Calculated properties

Compound; Symmetry; Functional; Result
LuKTe2; #166; HSE06; "unit cell volume (hexagonal axes) 416.6 Å³; number of formula units Z 3"
cotunnite-type CaF2; -; vdW-DF; unit cell volume (12 atoms) 158.3 Å³
ScRbTe2; #194; r2SCAN+D3(BJ); "unit cell volume (8 atoms) 267.9 Å³; volume per atom 33.49 Å³"
Tl5Nb3Se6; P31m; r2SCAN+rVV10; "unit cell volume 360.1 Å³; number of atoms in the cell 14"
Hg4CdSe5; #82; PET-MAD-S 1.6+D3(BJ) (machine-learned potential); "unit cell volume 581.8 Å³; number of atoms in the cell 20"
CaBi2Cu2O4Te2; I4/mmm; r2SCAN+rVV10; "unit cell volume 414.3 Å³; number of atoms in the cell 22"
Zn3SSe2; #156; MACE-MPA-0 (machine-learned potential); "unit cell volume 271.3 Å³; number of formula units Z 2; volume per atom 22.61 Å³"
Ni2IrY3; #123; r²SCAN; "unit cell volume 116.5 Å³; number of atoms in the cell 6"
SnCdCu2Te3S; #8; HISS; unit cell volume (Z = 2) 442.8 Å³
Mg2CdHf; #123; HSE12+SOC; unit cell volume (Z = 1) 84.12 Å³
VAu3SSe3; #160; r2SCAN+rVV10; unit cell volume (hexagonal axes, 24 atoms) 617.4 Å³
InMgCsS3; #63; vdW-DF3-opt2; unit cell volume (24 atoms) 646.6 Å³
AlZnLu; #187; r²SCAN; "unit cell volume 115.3 Å³; number of formula units Z 2; volume per atom 19.21 Å³"
Pt3Ir; #123; LDA; unit cell volume (4 atoms) 57.88 Å³
SrO; P63/mmc; WC; unit cell volume (Z = 2) 66.48 Å³
PaCe2Na3S6; #12; r²SCAN; "unit cell volume (24 atoms) 587.0 Å³; volume per atom 24.46 Å³"
CaB6; Pm-3m; PBEsol; unit cell volume (Z = 1) 70.38 Å³
Ti8Na3B18; #166; r2SCAN+rVV10; "unit cell volume (hexagonal axes) 870.9 Å³; number of formula units Z 3"
Pd3LaB; #221; HSE06; "unit cell volume 84.45 Å³; number of formula units Z 1"
NbBaCsO4; #63; PBE; "unit cell volume 612.6 Å³; number of formula units Z 4"
AlCd; #166; PBEsol; "unit cell volume (hexagonal axes, 6 atoms) 113.1 Å³; volume per atom 18.84 Å³"
AlCsS2; #166; PBEsol; "unit cell volume (hexagonal axes) 270.9 Å³; number of atoms in the cell 12"
Cd6STe5; #164; r²SCAN; "unit cell volume (12 atoms) 321.0 Å³; volume per atom 26.75 Å³"
HgIr3B2; #191; r²SCAN; unit cell volume (Z = 1) 79.26 Å³
Rh2SrSe4; #13; r²SCAN; "unit cell volume 1551 Å³; number of formula units Z 10"
Mo3As2P; #190; LDA; "unit cell volume 180.2 Å³; number of formula units Z 2"
HfLi2Br6; #162; HSE06+D3; unit cell volume (9 atoms) 248.2 Å³
LiB2F7; #12; r²SCAN; "unit cell volume 240.6 Å³; number of formula units Z 2; volume per atom 12.03 Å³"
TiSc2Li2S6; #12; r²SCAN; unit cell volume (Z = 2) 415.6 Å³
AlGaAs2; #12; PET-OMAD-S+D3(BJ) (machine-learned potential); "unit cell volume 362.0 Å³; number of formula units Z 4"
PbSn3; #122; GAM; "unit cell volume (Z = 4) 515.0 Å³; volume per atom 32.19 Å³"
Sr2Ir2GaSn; P4mm; LDA; "unit cell volume 138.9 Å³; number of atoms in the cell 6"